[AFQMC on cohesion (against r2SCAN+rVV10)] ilmenite KSbO₃: AFQMC correction to E_coh = -0.15 eV atom⁻¹